DFT results

With r²SCAN, we obtain for LuSeF (Pnma) an electron effective mass along a of 0.68 m_e, a b-axis electron effective mass of 2.1 m_e and an effective mass of electrons along the crystallographic c axis of 22 m_e. Calculations on Cs2GeI2Br4 (I4/mmm) with r2SCAN+rVV10 yield an in-plane (ab) electron effective mass of 0.36 m_e and an effective mass of electrons along the crystallographic c axis of 0.26 m_e. Calculations on BiCsP2S6 (P21) with r2SCAN+rVV10 yield a b-axis electron effective mass of 2.7 m_e, an electron effective mass perpendicular to the bc plane of 10 m_e and an effective mass of electrons along the crystallographic c axis of 39 m_e. With r²SCAN, we obtain for ReRb2H9 (P-62m) an in-plane (ab) electron effective mass of 3.7 m_e and an effective mass of electrons along the crystallographic c axis of 0.93 m_e.